Computed values

Crystal, Space group, Case, Functional, Remark, Result
La2LuO3, "P-3m1, trigonal", -, MACE-MPA-0 (machine-learned potential), -, formation energy -3.0 eV/atom
MnTiO4, P21/c, -, r²SCAN+U shifted to the HSE06 gap, -, long-wavelength refractive index 2.62; ε∞ 6.84; refractive index at 589 nm 2.82; long-wavelength Δn 0.159; Δn(589 nm) 0.165; photon energy at which the direct absorption coefficient reaches 1 μm⁻¹ 2.93 eV
IrCo2Ni, "I-4m2, tetragonal", "neutral vacancy on the cobalt sublattice (site 1 of 2), cell size N_atoms = 32", r²SCAN, -, density of states N(E) averaged over approximately EF ± 0.4 eV 0.810 states/eV per atom; spin polarisation in the vicinity of the Fermi level -44.02 %; cell spin magnetic moment 43.32 μB; maximum local spin moment 2.145 μB
ordered Mg0.25Zn0.75S, "P-43m, cubic", "zinc on the sulfur site, under the most favorable growth conditions for the defect", r²SCAN with HSE06 band edges, further charges may be stable, formation energy (EF = Eg/2) 2.75 eV